Calculated properties

DFT-r2SCAN run on orthorhombic Y₂Ni₄Ga₃ (space group Cmce) finished: energy above hull = 50 meV/atom, cohesive energy = 4.48 eV/atom, states at Fermi level = 0.55 per eV per atom, unenhanced Sommerfeld coefficient = 11.52 mJ/(mol K²), density = 7.41 g/cm³